[r²SCAN+rVV10] C12H12BrNO5 [#4]: electron density of states mass = 10 m_e, effective density of conduction states at 300 K = 7.9e+20 per cm³, distance to the next conduction band = 0.00 eV, hole mass = 9.1 m_e, hole density of states mass = 10 m_e, effective density of valence states at 300 K = 8.3e+20 per cm³
[r²SCAN+rVV10] C20H17N3O3 [#1]: electron density of states mass = 12 m_e, effective density of conduction states at 300 K = 1.1e+21 per cm³, distance to the next conduction band = 0.76 eV, hole density of states mass = 18 m_e, effective density of valence states at 300 K = 2e+21 per cm³, distance to the next valence band = 0.26 eV
[r²SCAN+rVV10] C11H21N3 [#9]: electron density of states mass = 1.4 m_e, effective density of conduction states at 300 K = 4e+19 per cm³, distance to the next conduction band = 0.30 eV, hole mass = 20 m_e, hole density of states mass = 11 m_e, effective density of valence states at 300 K = 9.2e+20 per cm³
[r²SCAN+rVV10] Fr2EuH4 [#139]: electron density of states mass = 2.3 m_e, effective density of conduction states at 300 K = 8.7e+19 per cm³, distance to the next conduction band of its spin = 0.00 eV, hole density of states mass = 23 m_e, effective density of valence states at 300 K = 2.8e+21 per cm³, distance to the next valence band of its spin = 0.00 eV
[r2SCAN meta-GGA] K2LiFeH6 [#164]: electron density of states mass = 7.1 m_e, effective density of conduction states at 300 K = 4.8e+20 per cm³, distance to the next conduction band of its spin = 0.70 eV, hole density of states mass = 24 m_e, effective density of valence states at 300 K = 3e+21 per cm³, distance to the next valence band of its spin = 0.13 eV
[r²SCAN+rVV10] Cs3RhBr6 [#12]: electron density of states mass = 2.0 m_e, effective density of conduction states at 300 K = 7.2e+19 per cm³, distance to the next conduction band = 0.04 eV, hole mass = 9.6 m_e, hole density of states mass = 14 m_e, effective density of valence states at 300 K = 1.3e+21 per cm³
[r²SCAN+rVV10] K3Y3MnS8 [#166]: electron density of states mass = 1.3 m_e, effective density of conduction states at 300 K = 3.9e+19 per cm³, distance to the next conduction band of its spin = 0.23 eV, hole mass = 1.0 m_e, hole density of states mass = 2.1 m_e, effective density of valence states at 300 K = 7.9e+19 per cm³
[r²SCAN+rVV10] NH4(H2O2)F [#62]: electron density of states mass = 6.0 m_e, effective density of conduction states at 300 K = 3.7e+20 per cm³, distance to the next conduction band = 0.00 eV, hole density of states mass = 34 m_e, effective density of valence states at 300 K = 4.9e+21 per cm³, distance to the next valence band = 0.00 eV
[r2SCAN meta-GGA] Sr3Ce2ThN6 [#12]: electron density of states mass = 16 m_e, effective density of conduction states at 300 K = 1.6e+21 per cm³, distance to the next conduction band = 0.00 eV, hole mass = 1.2 m_e, hole density of states mass = 3.6 m_e, effective density of valence states at 300 K = 1.7e+20 per cm³
[r²SCAN+U] NiFe2Ti3(PO4)6 [P1]: electron density of states mass = 9.2 m_e, effective density of conduction states at 300 K = 7e+20 per cm³, distance to the next conduction band of its spin = 0.09 eV, distance to the conduction bottom of the other spin = 0.02 eV, hole density of states mass = 17 m_e, effective density of valence states at 300 K = 1.7e+21 per cm³
[r2SCAN meta-GGA] SrCO3 [P21/m]: electron density of states mass = 2.6 m_e, effective density of conduction states at 300 K = 1.1e+20 per cm³, distance to the next conduction band = 0.52 eV, hole mass = 2.1 m_e, hole density of states mass = 2.8 m_e, effective density of valence states at 300 K = 1.2e+20 per cm³
[r2SCAN meta-GGA] double perovskite Ba2LuSbO6: electron density of states mass = 0.37 m_e, effective density of conduction states at 300 K = 5.7e+18 per cm³, distance to the next conduction band = 0.94 eV, hole mass = 2.7 m_e, hole density of states mass = 9.0 m_e, effective density of valence states at 300 K = 6.8e+20 per cm³